Simulation summary

1. TiGe2(001) (Fddd)/ZnTe(110) (F-43m) stack: r2SCAN+rVV10 shortest nearest-neighbour distance across the interface 2.47 angstrom, dipole-induced potential shift at the interface -0.03 eV
2. As3KMg4 (P4/mmm, no. 123), lattice fixed to that of KMg4Sb3: r2SCAN meta-GGA calculated min. direct gap 1.467 eV